Formula  Symmetry  Functional  Average electron effective mass [mₑ]
Cs4HCl2F  #10  r2SCAN+rVV10  0.72